Computed values

ordered LiCl0.5I0.25Br0.25 (space group I-4, No. 82) by HSE06 -> ρ_calc 2.598 g/cm³, average nearest-neighbor distance 2.454 angstrom, lattice parameter a 5.822 angstrom, unit-cell parameter c 11.52 angstrom, average distance from the Li site to its 4 nearest neighbors 2.520 angstrom
Ti2WNi (space group Fm-3m, No. 225) by PBEsol -> ρ_calc 9.88 g/cm³, energy relative to competing phases 69 meV/atom, density of states at the Fermi level 0.46 per eV per atom
amorphous Ta63Zr37 by r2SCAN (remark: a learned potential made the glass; some cells are partly ordered) -> density d 12.1 g/cm³
Lu2Ni5B4 (space group C2/m, No. 12) by r2SCAN -> ρ_calc 9.10 g/cm³, energy relative to competing phases 41 meV/atom, cohesive energy 5.68 eV per atom, density of states at the Fermi level 0.41 per eV per atom